DFT results

## RbCoTiTe3 (P21/m)
r²SCAN+rVV10 results
energy above hull: 34 meV/atom
cohesive energy: 3.79 eV/atom
density: 5.44 g/cm³
formation energy with spin-orbit coupling: -0.740 eV/atom

## VNi6Rh (Amm2)
r²SCAN + spin-orbit coupling results
spin magnetisation: 0.30 T

## D03 Ta3W (Fm-3m), temp. 300 K
DFT-r2SCAN results
remark: metallic, and in good metals electrons carry most of the heat; the lattice part leaves out scattering by electrons, so may be too high
electronic thermal conductivity by Wiedemann Franz at 300 K: 71 W/(m K)
lattice thermal conductivity: 64 W/(m K)
isotopically pure lattice thermal conductivity: 68 W/(m K)
lattice thermal conductivity in 100 nm grains: 33 W/(m K)
lattice thermal diffusivity: 28 mm²/s
isochoric heat capacity: 2.30 MJ/(m³ K)
heat capacity weighted anharmonic linewidth percent of frequency: 0.16

## CuAl5S8 thiospinel
r²SCAN+rVV10 results
volume: 17.4 Å³/atom

## C8H4IO3Re (P212121)
r²SCAN+rVV10 results
field gradient Vzz (Re): 9.73 ×10²¹ V/m²
field gradient's asymmetry (Re): 0.19
quadrupole coupling size (Re): 457 MHz
highest NQR line (Re): 136 MHz
field gradient Vzz (I): 126 ×10²¹ V/m²
field gradient's asymmetry (I): 0.04

## BaTe5 (Cmmm)
r²SCAN+rVV10 results
resistivity times mean free path along worst axis: 43.4 ×10⁻¹⁶ Ω m²

## amorphous Al0.52B0.25Si0.23O1.61
r²SCAN+rVV10 results
remark: a learned potential made the glass
Cahill-Pohl minimum thermal conductivity at 300 K: 1.2 W/(m K)
Cahill-Pohl minimum thermal conductivity at high temperature: 1.5 W/(m K)
longitudinal speed of sound: 6.58 km/s
transverse speed of sound: 3.72 km/s

## bixbyite In2O3 (Ia-3), C on O's site next to Ge on In's site
PBE0 results
remark: the host may rearrange around C_O–Ge_In(+7); C_O–Ge_In(+7) may not be converged; the host may rearrange around C_O–Ge_In(+5); C_O–Ge_In(+5) may not be converged
transition level above valence band (+7/+5): 1.24 eV

## Ca2PI (R-3m), temp. 600 K
r²SCAN+rVV10 results
lattice thermal conductivity: 1.4 W/(m K)
isotopically pure lattice thermal conductivity: 1.4 W/(m K)
lattice thermal conductivity in 100 nm grains: 1.2 W/(m K)
lattice thermal diffusivity: 1.0 mm²/s
isochoric heat capacity: 1.40 MJ/(m³ K)
heat capacity weighted anharmonic linewidth percent of frequency: 4.2

## ZnNi2Ga (P4/mmm)
DFT (LDA) results
density of states within about 0.2 eV of the Fermi level: 0.533 states/eV per atom
mean Fermi velocity: 5.265 10⁵ m/s

## ScZrZn6 (Amm2)
DFT-r2SCAN results
states at the Fermi level per eV per atom of its element (Sc 3d): 0.84
states at the Fermi level per eV per atom of its element (Zr 4d): 0.93
states at the Fermi level per eV per atom of its element (Zn 3d): 0.011

## Ca2AgBiS4 (Fmm2)
DFT-r2SCAN results
mean Bader basin volume (Ag): 20.3 Å³
mean Bader basin volume (Ca): 13.3 Å³
mean Bader basin volume (Bi): 21.9 Å³
mean Bader basin volume (S): 28.8 Å³

## ordered In0.5Al0.5P (P-4m2), C_P
DFT-HSE06 results
transition level above valence band (0/-1): 0.06 eV
transition level below conduction band (0/-1): 2.21 eV

## Sr2CoSe4 (P4/nmm)
DFT-r2SCAN results
volume: 29.9 Å³/atom

## BaCu2SnSe4 (BCTSe) (Ama2), (010) face, Se-terminated, with Sn beneath, from the bulk band edges
r²SCAN+rVV10 results
surface ionization energy: 5.30 eV

## Tl2SrMnF6 (Pmmn)
r²SCAN+U results
mean Bader charge (Tl): 0.85 e
mean Bader charge (Sr): 1.70 e
mean Bader charge (Mn): 1.65 e
mean Bader charge (F): -0.84 e